Calculated properties

crystal  space group  case  theory  remark  result
tetragonal Co2 Ru1 Si2  I4/mmm, no. 139  -1% (001) biaxial strain  DFT (r2SCAN)  -  volume 12.0 Å^3/atom
monoclinic Cl8 H2 Na1 Os1  C2/m, no. 12  -  r²SCAN+rVV10  -  valence-band separation E_v1 − E_v2 within the VBM spin channel 0.19 eV
trigonal Hg1 S1 Sn1  P3m1, no. 156  -  HSE06 + SOC  -  ratio of electrical conductivity to relaxation time at 300 K without doping 3.9e-05 ×10¹⁸ per Ω m s; ratio of electrical conductivity to relaxation time at 600 K without doping 0.037 ×10¹⁸ per Ω m s; ratio of electrical conductivity to relaxation time at 900 K without doping 0.46 ×10¹⁸ per Ω m s
orthorhombic Au2 Ba1 Se4 Sn1  I222, no. 23  -  DFT (PBEsol)  -  shear sound speed (polycrystalline) 1.154 km s⁻¹; θ_D from the mean sound velocity 127.2 K
amorphous Si1O1.22N0.52 on 4H-SiC  -  -  r²SCAN with hybrid band edges  a learned potential made the glass; this method failed a lab check: barrier for electrons  CBO (Si1O1.22N0.52 minus 4H-SiC) 2.46 eV
crystalline IrZn on a ZrO2 substrate, with 4.5 O/nm² at the interface  -  -  r²SCAN with HSE06 band edges  a learned potential made the glass; doubtful  p-type Schottky barrier 2.822 eV
TiV3W8  P-4m2  -  DFT (LDA)  -  magnetic moment per atom 0.06 μB per atom
CrB-type YGe  Cmcm, no. 63  -2.4% uniaxial strain parallel to [100]  hybrid DFT (HSE06)  -  lowest q = 0 optical phonon frequency ν_opt (minus sign if imaginary) 112.1 1/cm
triclinic Br1 I2 Li1  P1, no. 1  -  DFT (r2SCAN)  -  band gap E_g neglecting spin-orbit coupling (r2SCAN) 1.29 eV
(NH4)2MoS4  Pnma  -  r²SCAN+rVV10  -  N 2p orbital occupancy per atom 4.2; VBM-referenced center of mass of the occupied N 2p partial DOS -8.77 eV; H 1s orbital occupancy per atom 0.5; VBM-referenced center of mass of the occupied H 1s partial DOS -8.78 eV; Mo 4d orbital occupancy per atom 4.9; VBM-referenced center of mass of the occupied Mo 4d partial DOS -3.02 eV
hexagonal Ru5 Si3  P63/mcm, no. 193  -  DFT (r2SCAN)  -  volume 13.2 Å^3/atom
tetragonal Ca1 Cu2 Si2  P4/nmm, no. 129  -  DFT (r2SCAN)  -  λ at the reflectance dip 460 nm; reflectance at the local minimum of the reflection spectrum 38 %